compound; space group; system; theory; remark; result
CaLa3Co8P8; P4/mmm; -; DFT (r2SCAN); -; "5d orbital population per La atom (occupied states) 2.2; 4f orbital population per La atom (occupied states) 0.2; DOS-weighted average of E − EF over occupied La 4f states -1.88 eV; 3d orbital population per Co atom (occupied states) 8.0; DOS-weighted average of E − EF over occupied Co 3d states -2.27 eV; 3p orbital population per P atom (occupied states) 3.7"
ordered Hg0.5Cd0.5Te; Pna21; -; HSE06+D3; -; enthalpy of formation -0.32 eV/atom
Pb6CdTe7; I4/mmm; silver incorporated on the lead sublattice (Ag_Pb) (site 2 of 3), 1 in 12; hybrid DFT (HSE06); doubtful: it includes the strain energy of another functional's geometry; substitution energy 1.49 eV
V12GaAs3; Pmmm; -; DFT (r2SCAN); -; calculated bandgap 0.00 eV